Simulation summary

- GaAlHgSe2 in C2/m, No. 12: r²SCAN volume of the conventional unit cell 557.9 Å³, number of atoms in the cell 20
- MoTi3Si2 in Fmm2, No. 42: PBEsol volume of the unit cell 354.7 Å³, number of atoms in the cell 24, volume per atom 14.78 Å³
- SnTaHfB3 in Cmcm, No. 63: r²SCAN unit cell volume 312.7 Å³, number of atoms in the cell 24
- CaSb3O13P3 in P2_1/m, No. 11: r²SCAN volume of the conventional unit cell (Z = 2) 607.6 Å³
- CuSrAs in P6_3/mmc, No. 194: r2SCAN+rVV10 cell volume V 132.6 Å³, number of atoms in the cell 6, volume per atom 22.09 Å³
- CdZn2Se3 in Cmc2_1, No. 36: HSE06 volume of the unit cell 598.9 Å³, number of atoms in the cell 24, volume per atom 24.96 Å³
- GaNi3 in I4/mmm, No. 139: OFR2 cell volume V (Z = 2) 87.66 Å³, volume per atom 10.96 Å³
- Sn2Pb5Se7 in Immm, No. 71: PBEsol volume of the conventional unit cell 778.8 Å³, number of formula units Z 2, volume per atom 27.81 Å³
- GeWO5 in Pmma, No. 51: PBEsol unit cell volume (Z = 2) 169.6 Å³
- LiZn2InO4 in I-42m: r²SCAN cell volume 196.9 Å³, number of formula units Z 2
- 1T-TaSe2 in P-3m1, No. 164: r2SCAN+D3(BJ) conventional cell volume 66.13 Å³, number of atoms in the cell 3, volume per atom 22.04 Å³
- CuMg5O6 in C2/m, No. 12: SevenNet-0 (machine-learned potential) unit cell volume 232.8 Å³, number of atoms in the cell 24
- Cu2Sn3SiN4 in P-421m: r2SCAN+rVV10 unit-cell volume 1447 Å³, number of formula units Z 8
- W2Si in I4/mcm, No. 140: HSE06 conventional cell volume (Z = 4) 171.9 Å³
- CsAs2S3 in Pmmn, No. 59: r2SCAN+rVV10 unit-cell volume (24 atoms) 742.1 Å³
- Co4La3Si2B2Br in I-4m2, No. 119: r²SCAN unit-cell volume 433.0 Å³, number of atoms in the cell 24